## NiZn$_2$Al (P6$_3$/mmc, hexagonal)
PET-OMat-S (machine-learned potential) results
lowest optical phonon at the zone centre (negative if imaginary): 83.01 cm⁻¹

## Ta3NbCo2 (Fmm2)
HSE06 results
lowest optical phonon at the zone centre (negative if imaginary): 83.85 cm⁻¹

## 27R-silicon carbide (R3m, rhombohedral)
r2SCAN results
lowest optical phonon at the zone centre (negative if imaginary): 103.3 cm⁻¹
mean electronic relative permittivity: 6.616
long-wavelength refractive index (mean over directions): 2.572
birefringence (extraordinary less ordinary index): 0.046
experiment: SiC (phase not stated): electronic permittivity = 6.5, refractive index = 2.68 (average), size of the birefringence = 0.043 (single crystal, at 589 nm)

## B2 AuMg (Pm$\bar{3}$m, cubic), +0.75% equibiaxial strain in (001)
SOGGA results
lowest optical phonon at the zone centre (negative if imaginary): 211.7 cm⁻¹

## orthorhombic SrCuO$_2$, 7.5 GPa
r2SCAN results
lowest optical phonon at the zone centre (negative if imaginary): 71.80 cm⁻¹

## NaAgLiSb (P6$_3$mc, hexagonal), -1% equibiaxial strain in (0001)
PBEsol results
lowest optical phonon at the zone centre (negative if imaginary): 50.34 cm⁻¹

## As4S5 (P21/m), at 1 GPa
r²SCAN+D3(BJ) results
lowest optical phonon at the zone centre (negative if imaginary): 36.37 cm⁻¹

## Ga$_6$N$_2$P$_2$SbAs (P1, triclinic)
r2SCAN results
lowest optical phonon at the zone centre (negative if imaginary): 74.97 cm⁻¹

## Cs$_3$PS$_3$ (R3m, rhombohedral)
r2SCAN results
lowest optical phonon at the zone centre (negative if imaginary): 40.49 cm⁻¹
mean electronic relative permittivity: 3.685
long-wavelength refractive index (mean over directions): 1.920
birefringence (extraordinary less ordinary index): -0.078

## InGa$_5$P$_5$Sb (P3m1, trigonal)
GFN1-xTB (tight binding) results
lowest optical phonon at the zone centre (negative if imaginary): 27.37 cm⁻¹

## Pd$_3$FeCu$_2$ (P4/mmm, tetragonal)
r2SCAN results
lowest optical phonon at the zone centre (negative if imaginary): 104.5 cm⁻¹

## zinc hexafluorotitanate (ZnTiF$_6$) (C2/m, monoclinic)
PET-MAD-S 1.6 (machine-learned potential) results
lowest optical phonon at the zone centre (negative if imaginary): -26.77 cm⁻¹